monoclinic TlC<sub>3</sub>ON<sub>3</sub> [C2/c, No. 15] was studied in DFT-r2SCAN, where its field gradient Vzz (Tl) equals 4.73 ×10²¹ V/m², its field gradient's asymmetry (Tl) equals 0.58, its field gradient Vzz (O) equals -20.7 ×10²¹ V/m², its field gradient's asymmetry (O) equals 0.69, its quadrupole coupling size (O) equals 12.8 MHz and its highest NQR line (O) equals 3.57 MHz.